{"formula": "monoclinic C6H6F4N4O8", "sg": "P21/c", "xc": "r²SCAN+rVV10", "electron density of states mass [m_e]": 30, "effective density of conduction states at 300 K [per cm³]": 4.1e+21, "distance to the next conduction band [eV]": 0.00, "hole mass [m_e]": 21, "hole density of states mass [m_e]": 23, "effective density of valence states at 300 K [per cm³]": 2.7e+21}
{"formula": "tetragonal Zn2AgLa3", "sg": "P4/mmm", "xc": "r2SCAN", "wavelength (dip in reflectance) [nm]": 570, "reflectance (dip in reflectance) [%]": 57}
{"formula": "orthorhombic Pu2ZnCuO8", "sg": "Cmmm", "xc": "r²SCAN+U", "energy above hull [meV/atom]": 143, "density [g/cm³]": 8.46}
{"formula": "monoclinic Pu2Na2O7", "sg": "C2/m", "xc": "r2SCAN", "magnetisation [T]": 0.30}
{"formula": "monoclinic Pt2PdTe4", "sg": "C2/m", "xc": "r2SCAN", "states at Fermi level with spin-orbit coupling [per eV per atom]": 0.42}
{"formula": "CaYGa3O7", "sg": "Cmm2", "xc": "r2SCAN", "mean electronic permittivity": 3.41}
{"formula": "monoclinic C2H2N4O3", "sg": "P21/c", "xc": "r²SCAN+rVV10", "shear modulus [GPa]": 9.8, "Young's modulus [GPa]": 25.6, "Poisson ratio": 0.30, "density [g/cm³]": 2.00, "hydrostatic bulk modulus [GPa]": 20.5, "universal anisotropy index": 6.0}
{"formula": "rhombohedral ZnY2GeO6", "sg": "R3", "xc": "optB86b-vdW", "calculated band gap [eV]": 3.41}
{"formula": "trigonal In3RhLa3Si2", "sg": "P31m", "case": "lead on the indium site, 1 out of 9", "xc": "HSE06", "remark": "doubtful: it includes the strain energy of another functional's geometry", "substitution energy [eV]": 0.64}
{"formula": "Ti2O3", "sg": "P-1", "xc": "r²SCAN+U", "density [g/cm³]": 4.40, "experimental value": "Ti2O3 (corundum, R-3c): density 4.574 g/cm³ (298 K, X-ray diffraction)"}
{"formula": "orthorhombic RuMgB4", "sg": "Pbam", "xc": "r2SCAN", "plasma frequency [eV]": 3.23, "rms Fermi velocity [×10⁵ m/s]": 3.66, "resistivity times mean free path [×10⁻¹⁶ Ω m²]": 18.3, "lowest plasma frequency [eV]": 2.01, "highest plasma frequency [eV]": 4.47, "resistivity times mean free path along best axis [×10⁻¹⁶ Ω m²]": 9.41}
{"formula": "chalcopyrite ZnSnP2", "sg": "I-42d", "xc": "BLYP", "bulk modulus [GPa]": 54, "experimental value": "bulk modulus 69.4 GPa (chalcopyrite, 298 K)"}
{"formula": "Li2CaH4", "sg": "I41/amd", "xc": "r2SCAN", "volume [Å³/atom]": 10.5}
{"formula": "triclinic Al2Ga8Mg", "sg": "P-1", "xc": "r2SCAN", "mean Bader basin volume (Mg) [Å³]": 6.6, "mean Bader basin volume (Ga) [Å³]": 19.8, "mean Bader basin volume (Al) [Å³]": 14.0}
{"formula": "monoclinic VFe2Te3", "sg": "P21/m", "xc": "r²SCAN+rVV10", "electrons per atom (filled shells, Te 5p)": 4.5, "band centre from the Fermi level (filled shells, Te 5p) [eV]": -3.30}
{"formula": "tetragonal Zr3Ba4O10", "sg": "I4/mmm", "case": "native oxygen interstitial", "xc": "r²SCAN with HSE06 band edges", "remark": "further charges may be stable", "zero phonon line (electron capture at charge -1) [eV]": 2.64, "relaxation energy (electron capture at charge -1) [eV]": 2.29}
{"formula": "Ru3CoCu6Al2", "sg": "Cm", "case": "+4.5% uniaxial strain along [010]", "xc": "PBEsol", "longest distance from Cu to its first shell of neighbours [Å]": 2.985, "mean transverse strain [%]": -1.740}
{"formula": "tetragonal CoLaGe", "sg": "P4/nmm", "xc": "revTPSS", "density [g/cm³]": 7.48, "states at Fermi level [per eV per atom]": 0.49}
{"formula": "KMgBiI6", "sg": "P312", "xc": "ωB97X", "calculated smallest direct gap [eV]": 7.644}
{"formula": "rhombohedral Zn4CdSe2Te3", "sg": "R3m", "case": "-2% [1-100] uniaxial strain", "xc": "PET-OMat-S (machine-learned potential)", "volume [Å³/atom]": 28.2}
{"formula": "orthorhombic Mg3SeS2", "sg": "Immm", "case": "native selenium interstitial, optimal growth conditions for forming the defect", "xc": "r²SCAN with HSE06 band edges", "formation energy with Fermi level at valence band top (charge +2) [eV]": 1.73, "formation energy with Fermi level at valence band top (charge 0) [eV]": 2.52}
{"formula": "orthorhombic Al2Ga2NiY", "sg": "Cmcm", "xc": "r2SCAN", "interband ε2 (0.5 eV)": 57, "interband ε2 (0.75 eV)": 43, "interband ε2 (1 eV)": 34, "interband ε2 (1.25 eV)": 35, "interband ε2 (1.5 eV)": 32, "interband ε2 (2 eV)": 24}
{"formula": "triclinic Ti3HfO8", "sg": "P-1", "case": "vacancy on the oxygen sublattice, Wyckoff 2i, x = 0.42, y = 0.63, z = 0.65, growth conditions giving the defect its lowest formation energy", "xc": "r²SCAN with HSE06 band edges", "remark": "further charges may be stable", "formation energy with Fermi level in mid gap [eV]": -1.16}
{"formula": "cubic RhRuMgSi", "sg": "F-43m", "xc": "r2SCAN", "interband ε2 (0.5 eV)": 28, "interband ε2 (0.75 eV)": 12, "interband ε2 (1 eV)": 6.1, "interband ε2 (1.25 eV)": 5.0, "interband ε2 (1.5 eV)": 6.1, "interband ε2 (2 eV)": 12}